Compound & Symmetry & Case & Functional & Longitudinal modulus M passed to AMSET [GPa] \\
\hline
InAlSb2 & I-42d & temperature: 600, bands: hse06, carriers: holes, doping: 19 & strained cells' stresses (r²SCAN+rVV10) & 88 \\
BiIn$_3$S$_6$ & P2$_1$/m & - & strained cells' stresses (r²SCAN+rVV10) & 68 \\
Ag$_3$AuSb$_4$Te$_4$ & Pc & temperature: 600, bands: hse06, carriers: holes, doping: 19 & strained cells' stresses (r²SCAN+rVV10) & 60 \\
InGa$_7$As$_8$ & F$\bar{4}$3m & temperature: 600, bands: hse06, carriers: holes, doping: 19 & strained cells' stresses (r²SCAN) & 128 \\